Simulation summary

| compound | symmetry | theory | remark | result |
|---|---|---|---|---|
| Rb3WO4F | Imma | r²SCAN | - | magnetic moment 0.00 μB/formula unit |
| Sc₃AsTe₃ | P2₁/m | r2SCAN+rVV10 | - | magnetic moment 0.00 μB/formula unit |
| NaFe(CN)₃ | R3̄m | GGA-PBE | - | net magnetic moment 0.00 μB per formula unit |
| ScMg₅Au₄ | P4/m | r²SCAN | - | net moment 0.00 μB/formula unit |
| La2Pd3Si5 | Ibam | r²SCAN | - | net magnetic moment 0.00 μB per formula unit |
| RbSr2BiO5 | Immm | r²SCAN | - | total spin moment 0.00 μB per formula unit |
| Fe₃ZrN₄ | Pm3̄m | r²SCAN | - | total spin moment 0.00 μB/formula unit |
| RbCoMnF6 | C2/m | PBE+U | another spin order may be lower | total magnetic moment 3.00 μB/formula unit |
| LaPdBi | P6₃mc | r²SCAN | - | total magnetic moment per formula unit 0.00 μB |
| CrRh₃ | Pm3̄m | HSE | doubtful; other calculations of this phase find no net moment | net moment per formula unit 1.94 μB |
| CeEu3O6 | R-3 | r²SCAN | - | magnetic moment per formula unit 19.0 μB |
| calcite-type FeBO₃ | - | GGA-PBE | not the ground state | total spin moment per formula unit 4.98 μB |
| PbZnTeO₆ | P312 | r²SCAN | - | magnetic moment per formula unit 0.00 μB |
| Li₂ZnC₆As | P6̄m2 | r²SCAN | - | total magnetic moment 0.00 μB per formula unit |
| Fe3CoPt2 | P4/mmm | MGGAC | - | net moment 11.88 μB/formula unit |
| WOs | P6̄m2 | GGA-PBE | - | magnetic moment per formula unit 0.00 μB |